Computed values

We ran r2SCAN+rVV10 on a-(Hf0.53Ti0.47)O2 (remark: a learned potential made the glass) and found that its minimum thermal conductivity at room temperature (Cahill-Pohl model) is 1.0 W/m-K, its κ_min (Cahill-Pohl, high-T limit) is 1.2 W/m-K, its longitudinal wave velocity is 5.31 km s⁻¹ and its S-wave velocity is 2.77 km s⁻¹.
We ran r²SCAN on Co4RhIr3 in C2/m, no. 12 and found that its atomic volume is 12.7 A^3/atom.
We ran HSE06 on LiLa2Te4 in P2_1/m, no. 11 and found that its calculated band gap is 0.00 eV.
We ran PBEsol on Rh2TiIn in C2/m and found that its atomic volume is 15.3 A^3/atom.
We ran r²SCAN on Bi3TiO7 in C222_1, no. 20 and found that its N_6s(E_F) of Bi in states/(eV·Bi atom) is 0.32, its N_6p(E_F) of Bi in states/(eV·Bi atom) is 0.035, its N_3d(E_F) of Ti in states/(eV·Ti atom) is 0.21 and its N_2p(E_F) of O in states/(eV·O atom) is 0.41.
When Se vacancy in Y4TiO4Se4 in C2/m (site 4i at 0.12 0 0.63) is calculated with DD-RSH-CAM (remark: further charges may be stable; By its imaginary polar vibration the perfect crystal would distort at 0 K, and these numbers are for the undistorted form), the charge-state transition level (2+/+) referenced to the VBM is 1.23 eV.
We ran r²SCAN on Zr3CoIn in C2/m, no. 12 and found that its 5p-projected electron count per In site in the occupied bands is 2.2 and its E_F-referenced center of mass of the occupied In 5p partial DOS is -2.89 eV.
We ran r2SCAN+U on the Ba2TaMoO6 (1 0 0) surface in Fm-3m, no. 225 (TaMoO4-terminated, with Ba2O2 beneath and, on the other side, Ba2O2-terminated, with TaMoO4 beneath) and found that its average surface formation energy is 1.30 J/m2, its filled surface-state level above E_v is 0.32 eV and its mean direction-averaged surface stress (tensile positive) is 1.9 N/m.